Compound & Space group & Functional & Result \\
\hline
La-Cu-Au compound La$_3$CuAu$_3$ & Imm2 & DFT (r2SCAN) & unscreened Drude plasma energy 3.21 eV; lowest principal unscreened plasma frequency 2.71 eV; lowest plasmon energy 11.62 eV; quasi-static Q$_{LSPR}$ (−ε$_1$/ε$_2$) at 633 nm 0.70; opaque-surface solar absorptance α$_{sol}$ 38 %; visible transmittance T$_{vis}$ at a film thickness of 10 nm 41 % \\
Ti-Nb-Au compound TiNb$_6$Au & Amm2 & DFT (r2SCAN) & unscreened Drude plasma energy 5.24 eV; lowest principal unscreened plasma frequency 5.12 eV; lowest plasmon energy 11.33 eV; quasi-static Q$_{LSPR}$ (−ε$_1$/ε$_2$) at 633 nm 0.39; opaque-surface solar absorptance α$_{sol}$ 32 %; visible transmittance T$_{vis}$ at a film thickness of 10 nm 19 % \\
calcium thallium nitride Ca$_2$Tl$_2$N & P-3m1 & DFT (r2SCAN) & unscreened Drude plasma energy 3.48 eV; lowest principal unscreened plasma frequency 0.32 eV; lowest plasmon energy 10.69 eV; opaque-surface solar absorptance α$_{sol}$ 42 %; hyperbolic spectral bandwidth Δ(ħω) 0.38 eV \\
Sc$_4$CBi$_2$ & I4/mmm & DFT (r2SCAN) & unscreened Drude plasma energy 2.56 eV; lowest principal unscreened plasma frequency 1.99 eV; lowest plasmon energy 15.01 eV; opaque-surface solar absorptance α$_{sol}$ 57 %; visible transmittance T$_{vis}$ at a film thickness of 10 nm 40 %; hyperbolic spectral bandwidth Δ(ħω) 0.00 eV \\
scandium palladium germanide Sc$_2$PdGe & Fm-3m & DFT (r2SCAN) & unscreened Drude plasma energy 4.10 eV; lowest plasmon energy 13.73 eV; opaque-surface solar absorptance α$_{sol}$ 51 %; visible transmittance T$_{vis}$ at a film thickness of 10 nm 40 %; average interband ε₂ between 800 and 2500 nm 24 \\
Mg5GaAl2 & Cmcm & DFT (r2SCAN) & unscreened Drude plasma energy 6.48 eV; lowest principal unscreened plasma frequency 5.94 eV; lowest plasmon energy 12.55 eV; quasi-static Q$_{LSPR}$ (−ε$_1$/ε$_2$) at 633 nm 2.1; opaque-surface solar absorptance α$_{sol}$ 12 %; visible transmittance T$_{vis}$ at a film thickness of 10 nm 16 % \\
hafnium gallium nitride Hf$_{10}$Ga$_6$N & P-31m & DFT (r2SCAN) & unscreened Drude plasma energy 2.55 eV; lowest principal unscreened plasma frequency 2.13 eV; lowest plasmon energy 16.55 eV; opaque-surface solar absorptance α$_{sol}$ 49 %; visible transmittance T$_{vis}$ at a film thickness of 10 nm 27 %; hyperbolic spectral bandwidth Δ(ħω) 0.00 eV \\
Ba$_2$Sb$_2$As & Immm & r2SCAN+rVV10 & unscreened Drude plasma energy 3.95 eV; lowest principal unscreened plasma frequency 0.58 eV; lowest plasmon energy 10.39 eV; opaque-surface solar absorptance α$_{sol}$ 51 %; hyperbolic spectral bandwidth Δ(ħω) 0.47 eV \\